Simulation summary

| Crystal | Method | Result |
|---|---|---|
| cubic ScPt₃ (100)/cubic RbH (100) junction | r2SCAN+rVV10 | minimum distance across the interface d_min 1.75 Å; interfacial dipole shift 3.59 eV |
| Pm-3m YZn(100) on I4mm Pb2ZrTiO6(110) [perovskite (100)] | r2SCAN+rVV10 | minimum distance across the interface d_min 2.20 Å; interfacial dipole shift 0.01 eV |
| cubic FeNi₃ (100)/tetragonal Ba₃SiO₅ (001) junction | r2SCAN+rVV10 | minimum distance across the interface d_min 1.90 Å; interfacial dipole shift 3.77 eV |
| I4/mmm In(101) on Fm-3m HfB12(111), fit 3 | r2SCAN+rVV10 | minimum distance across the interface d_min 2.52 Å |